First-principles data

When interstitial O in Al2O3 in Pna21 is calculated with DD-RSH-CAM (remark: further charges may be stable), the (0/-2) thermodynamic transition level above the valence band edge is 5.02 eV and the (0/-2) thermodynamic transition level below the conduction band edge is 4.06 eV.
We ran r2SCAN+U and HSE06 on LiCrW2O8 in C2/c and found that its position of the strongest infrared absorption band is 757 1/cm, its integrated intensity of the strongest infrared absorption band is 2661 km/mol, its IR intensity summed over all modes is 14027 km/mol and its maximum polar LO phonon wavenumber is 938 1/cm.
We ran r2SCAN+rVV10 on Y4SbTe2S in P2/m and found that its ρλ along the worst axis is 38.4 ×10⁻¹⁶ Ω m².
When Zn substituting for Ag in Cr2AgS4 in I41/amd (1 in 4) is calculated with SevenNet-l3i5 (machine-learned potential), the substitution energy is -1.62 eV.
When Cl migration by the interstitial mechanism in Si2N2O (orthorhombic, charge +1) is calculated with CCSD(T) embedded in RPA+ (remark: this method missed its lab check), the migration barrier along [0 0 1] is 0.85 eV.
When BiTh2N2 in I4/mmm is calculated with r²SCAN, the Bi-site Vzz is -79.5 ×10²¹ V/m², the quadrupole asymmetry parameter for bismuth is 0.00, the absolute value of eQV_zz/h at the bismuth nucleus is 811 MHz, the highest Bi NQR frequency is 135 MHz, the Th-site Vzz is 23.5 ×10²¹ V/m² and the quadrupole asymmetry parameter for thorium is 0.00.
We ran HSE06 on CuMnCr4S8 in F-43m and found that its computed Eg (one spin channel) is 2.55 eV.
We ran HSE06 on Ga5NPAs3 in Cm (under 4 GPa pressure) and found that its longest N–X distance (X = first-shell neighbor) is 2.121 Å and its relative volume change is -3.995 %.
When In2ZrBr2I4 in C2/m is calculated with HSE06, the computed bandgap is 2.42 eV.
When the 151Eu Mössbauer parameters of Ba2EuSbO6 in Fm-3m is calculated with r²SCAN, the Eu Mössbauer shift δ (w.r.t. EuF3) is 2.6 mm/s.
When NiPtSn2 in P-3m1 is calculated with r²SCAN, the heat of formation is -0.43 eV atom⁻¹.
We ran r2SCAN+U on Ac2ZnCoO6 in Fm-3m and found that its electron density-of-states effective mass is 0.67 mₑ, its conduction-band effective DOS at 300 K is 1.4e+19 per cm³, its separation between the lowest conduction band and the next one of the same spin is 0.51 eV, its effective mass of a hole (m*h) is 1.1 mₑ, its density of states effective mass of holes is 6.2 mₑ and its NV (300 K) is 3.9e+20 per cm³.
We ran r2SCAN+U on Ba3NiGe2O8 in P-3m1 and found that its heat of formation is -2.47 eV atom⁻¹.
We ran r2SCAN+rVV10 on C11H20N2O4 in P-1 and found that its bulk/shear modulus ratio is 1.79, its longitudinal elastic wave velocity (vl) is 4.15 km s⁻¹, its vt is 2.35 km s⁻¹, its mean acoustic wave velocity is 2.61 km s⁻¹, its θD is 401 K and its amorphous limit of the lattice thermal conductivity is 1.3 W m⁻¹ K⁻¹.
We ran r²SCAN on BiCu3Se4 in I-42m and found that its electron–phonon coupling constant λ is 0.40, its percentage of the electron-phonon coupling constant λ from the three lowest branches is 35 %, its superconducting Tc is 0.16 K, its superconducting Tc from anisotropic theory is 0.22 K, its Tc^McMillan is 0.21 K and its Tc (Allen-Dynes) is 0.21 K.
We ran r2SCAN+rVV10 on C15H13N3O5 in P-1 and found that its effective mass of holes at 14° to the b-axis is 8.8 mₑ, its hole effective mass at 25° from [101] is 13 mₑ and its hole effective mass at 19° from [10−1] is 36 mₑ.
When crystalline WC on amorphous ZrO2 with 7 O/nm² between them is calculated with r2SCAN with HSE06 band edges (remark: a learned potential made the glass; doubtful), the p-SBH is 3.712 eV.
We ran MACE-MPA-0 (machine-learned potential) on LaRhNiSi2 in I-4m2 and found that its heat of formation is -0.90 eV atom⁻¹.
When S vacancy in Y3GaS6 in Cmc21 (site 8b at 0.16 0.03 0.29) is calculated with r2SCAN with HSE06 band edges (remark: further charges may be stable), the 300 K emission peak width (FWHM) for capture of a VBM hole by the +1 charge state is 0.45 eV.
We ran LDA on hexagonal diamond Si in P6_3/mmc (+1% uniaxial strain parallel to [0001]) and found that its softest optical mode frequency at q = 0 (negative if unstable) is 99.57 1/cm.
We ran PBEsol+U on Cu2ZnSiS4 in Pmn2_1 and found that its computed minimum direct energy gap is 1.723 eV. Experiment gives it a smallest direct gap of 3.32 eV (wurtz-stannite, 300 K).
We ran r2SCAN with HSE06 band edges on In on Ra's site in Ra2In2O5 in Ima2 (in the growth that favours it most) and found that its formation energy ΔEf with the Fermi level at the center of the bandgap is 0.58 eV.
When the (010) surface of HfZrVN3 in Imm2 (6.7 Å film) is calculated with HSE06, the electronic density of states near the Fermi level (within about 0.2 eV) is 0.111 states/eV per atom, the spin polarisation of the electronic states near the Fermi level is -60.40 % and the largest on-site spin moment is 2.150 Bohr magnetons.
We ran optB88-vdW on the (110) surface of TiPd2In in Fm-3m (6.7 Å film) (remark: doubtful: it includes the strain energy of another functional's geometry) and found that its surface energy γ is 1.42 J m-2.